Calculated properties

According to r2SCAN+rVV10, amorphous La2Si2O7 (remark: a learned potential made the glass) has a density ρ of 4.69 g/cm³.
According to r²SCAN, BiSc(BO3)2 in R-3 has a density ρ of 5.41 g/cm³, a signed distance to the hull of all other phases (positive above) of -4 meV per atom and an energy of cohesion of 6.18 eV/atom.
At the r²SCAN level, TiNi2Pt2 in C2/m shows a density ρ of 13.80 g/cm³, a nearest-neighbor distance averaged over all atoms of 2.599 angstrom, a lattice parameter a of 8.403 angstrom, a cell parameter along the b axis of 3.777 angstrom, a lattice parameter c of 5.947 angstrom and a conventional unit cell angle β of 134.9 °.
At the r²SCAN level, GdAu3O6 in R-3 shows a density ρ of 9.85 g/cm³, a signed distance to the hull of all other phases (positive above) of 126 meV per atom and an energy of cohesion of 4.11 eV/atom.
According to r2SCAN+rVV10, amorphous Hf56La44 oxynitride with 24% N (remark: a learned potential made the glass) has a density ρ of 8.00 g/cm³.
At the r2SCAN+rVV10 level, amorphous hafnium tantalum zirconium lead oxide (Ta/(Hf+Ta+Zr+Pb) = 0.17, Zr/(Hf+Ta+Zr+Pb) = 0.17, Pb/(Hf+Ta+Zr+Pb) = 0.05) (remark: a learned potential made the glass) shows a density ρ of 8.45 g/cm³.
At the r2SCAN+rVV10 level, Ca4Sn3Te7 in I4/mmm shows a density ρ of 5.23 g/cm³, a signed distance to the hull of all other phases (positive above) of 12 meV per atom and an energy of cohesion of 3.84 eV/atom.
According to r²SCAN, GaNbO3 in C2/m has a density ρ of 6.02 g/cm³, a signed distance to the hull of all other phases (positive above) of 90 meV per atom and an energy of cohesion of 5.85 eV/atom.
According to r2SCAN+U, Cu11O2(AsO4)6 in P-1 has a density ρ of 5.31 g/cm³ and a signed distance to the hull of all other phases (positive above) of 24 meV per atom.
According to r2SCAN+rVV10, amorphous Zn52In26Sn15Si7 oxide (remark: a learned potential made the glass) has a density ρ of 5.975 g/cm³, a modulus of elasticity of 99.874 GPa, an avg. CN of cations of 4.875, an avg. bond length of 2.033 angstrom and a formation energy of -1.790 eV/atom.
According to r2SCAN+U, Cs4ZnP2 in R-3m has a density ρ of 3.62 g/cm³ and a signed distance to the hull of all other phases (positive above) of -119 meV per atom.
At the r²SCAN level, Fe-Co-P amorphous alloy (38 at.% Co and 21 at.% P, balance Fe) (remark: a learned potential made the glass) shows a density ρ of 7.57 g/cm³.
According to r2SCAN+rVV10, Cs2PaOCl5 in I4mm has a density ρ of 4.07 g/cm³.
At the r²SCAN level, NiIrGe2 in Pmc21 shows a density ρ of 11.36 g/cm³, a signed distance to the hull of all other phases (positive above) of 27 meV per atom, an energy of cohesion of 5.19 eV/atom and a density of states at the Fermi level of 0.29 per eV per atom.
According to r2SCAN+U, Ba3Fe2O6 in P21/c has a density ρ of 4.96 g/cm³ and a signed distance to the hull of all other phases (positive above) of 43 meV per atom.
At the r2SCAN+rVV10 level, a-In2O3 (remark: a learned potential made the glass) shows a density ρ of 6.86 g/cm³.
At the r²SCAN level, Fe2Rh5Si in Pbam shows a density ρ of 10.22 g/cm³, a signed distance to the hull of all other phases (positive above) of -8 meV per atom, an energy of cohesion of 5.56 eV/atom and a density of states at the Fermi level of 0.39 per eV per atom.
At the r2SCAN+rVV10 level, amorphous zirconium aluminum niobium oxide (Al/(Zr+Al+Nb) = 0.32, Nb/(Zr+Al+Nb) = 0.11) (remark: a learned potential made the glass) shows a density ρ of 4.88 g/cm³.
At the r²SCAN level, GaTaO2 in Pmma shows a density ρ of 7.90 g/cm³, a signed distance to the hull of all other phases (positive above) of 58 meV per atom, an energy of cohesion of 6.27 eV/atom and a density of states at the Fermi level of 0.12 per eV per atom.
At the r2SCAN+rVV10 level, Al2CS in I-42d shows a density ρ of 2.69 g/cm³, a signed distance to the hull of all other phases (positive above) of -22 meV per atom and an energy of cohesion of 5.30 eV/atom.
At the r2SCAN+rVV10 level, amorphous As36S33Se31 (remark: a learned potential made the glass) shows a density ρ of 3.725 g/cm³, a modulus of elasticity of 14.559 GPa, an average coordination number of 2.363, an avg. bond length of 2.342 angstrom and a formation energy of -0.040 eV/atom.
According to r2SCAN+rVV10, NaLi2SF in I4/mcm has a density ρ of 2.18 g/cm³, a signed distance to the hull of all other phases (positive above) of 118 meV per atom and an energy of cohesion of 3.67 eV/atom.
At the r²SCAN level, Sr2La2O5 in P-3m1 shows a density ρ of 5.70 g/cm³, a signed distance to the hull of all other phases (positive above) of 100 meV per atom and an energy of cohesion of 6.12 eV/atom.
According to r2SCAN+rVV10, LaZnS3 in P21/c (spin polarisation off) has a density ρ of 4.73 g/cm³ and an energy of cohesion of 4.64 eV/atom.
At the r2SCAN+rVV10 level, AuIn3P2Te2 in P-4m2 shows a density ρ of 6.15 g/cm³, a signed distance to the hull of all other phases (positive above) of 66 meV per atom and an energy of cohesion of 3.25 eV/atom.
At the r²SCAN level, Zr3TlN in Pm-3m shows a density ρ of 8.90 g/cm³, a signed distance to the hull of all other phases (positive above) of 122 meV per atom, an energy of cohesion of 5.63 eV/atom and a density of states at the Fermi level of 0.85 per eV per atom.
According to r2SCAN+rVV10, Sn3GeTe4 in Cm has a density ρ of 6.33 g/cm³ and a signed distance to the hull of all other phases (positive above) of 15 meV per atom.
According to HSE, BaSbO3 in C2/m has a density ρ of 6.729 g/cm³, a nearest-neighbor distance averaged over all atoms of 2.186 angstrom, a lattice parameter a of 10.36 angstrom, a cell parameter along the b axis of 5.977 angstrom, a lattice parameter c of 6.002 angstrom and a conventional unit cell angle β of 125.3 °.
At the r²SCAN level, Sr7AuGa16Te16Se16 in P2 shows a density ρ of 5.09 g/cm³, a signed distance to the hull of all other phases (positive above) of 46 meV per atom and an energy of cohesion of 3.42 eV/atom.
At the r²SCAN level, Fe3Co4 in I4/mmm shows a density ρ of 8.45 g/cm³, a signed distance to the hull of all other phases (positive above) of -1 meV per atom, an energy of cohesion of 4.89 eV/atom and a density of states at the Fermi level of 0.37 per eV per atom.
At the r2SCAN+rVV10 level, Ru3PdIn4 in Im-3m shows a density ρ of 11.00 g/cm³, a signed distance to the hull of all other phases (positive above) of 86 meV per atom, an energy of cohesion of 4.57 eV/atom and a density of states at the Fermi level of 0.72 per eV per atom.
At the r²SCAN level, InZrTaN4 in Imma shows a density ρ of 7.96 g/cm³ and an energy of cohesion of 6.13 eV/atom.